Nb0.75Ti2.25Se4 (P6_3/m, hexagonal), random substitutional alloy / DFT (r2SCAN) / average niobium–selenium nearest-neighbour (NN) separation: 2.65 Å / average titanium–selenium nearest-neighbour (NN) separation: 2.60 Å
cubic ordered Sc0.75In0.25N (P-43m, cubic) / LDA (VWN) (remark: doubtful: it includes the strain energy of another functional's geometry) / mixing enthalpy with respect to F-43m InN and F-43m ScN: 1.684 meV atom⁻¹
rhombohedral Rb2K2CdAs2 (R-3m, rhombohedral) / r2SCAN+rVV10 / hole eff. mass (ab plane): 2.3 m0 / hole effective mass along [001]: 3.8 m0
cubic TiNbFe4 (F-43m, cubic), (111) face, Ti-terminated, with Fe beneath / DFT (r2SCAN) / work function φ: 4.29 eV
orthorhombic TlU2Se6 (Immm, orthorhombic) / r2SCAN+rVV10 / partial DOS of Tl 6s states at EF per eV and Tl atom: 0.001 / partial DOS of Tl 6p states at EF per eV and Tl atom: 0.002 / partial DOS of U 6d states at EF per eV and U atom: 0.015 / partial DOS of U 5f states at EF per eV and U atom: 0.33 / partial DOS of Se 4p states at EF per eV and Se atom: 0.082
tetragonal FeVSe2 (P-4m2, tetragonal) / r2SCAN+rVV10 / L* (CIELAB colour): 65 / CIE a*: -3 / CIE b*: -5 / chroma (C*ab): 6
triclinic CaFeP2O7 (P-1, triclinic), neutral iron monovacancy, Fe-rich / r2SCAN+U / energy of formation: 3.26 eV
B24Co50Fe26 metallic glass / DFT (r2SCAN) (remark: a learned potential made the glass) / gravimetric density: 7.893 g/cm3 / mean coordination number (MCN): 12.1 / average bond distance: 2.405 Å / formation energy: -0.000573 eV per atom
monoclinic GeSiS3 (P2_1/c, monoclinic), freestanding sheet, 1 layer / rVV10 / cleaving energy: 0.37 J/m^2
trigonal Sr2Ag2PBi (P3m1, trigonal), (11-20) face, 4.6 Å film / DFT-PBEsol / specific surface energy: 0.62 J/m^2
Mn2RuZnC (P4/mmm) / PET-OMat-S (machine-learned potential) (remark: not the ground state; without LO-TO splitting) / highest phonon wavenumber at q = 0 (without LO–TO splitting): 635 cm^-1
monoclinic Hf4Fe2Ga5 (P2/m, monoclinic) / DFT (r2SCAN) / Fe spin moment magnitude (with SOC): 1.39 Bohr magnetons / total ms (with SOC): 1.64 μB per formula unit